Computed values

We ran LDA on Pb<sub>2</sub>Sn<sub>2</sub>Se<sub>2</sub>TeS [Cm] and found that its cell volume is 429.2 Å³ and its number of formula units Z is 2. We ran r2SCAN on La2PtCuC [P4/mmm] and found that its cell volume (Z = 1) is 111.1 Å³ and its volume per atom is 22.23 Å³.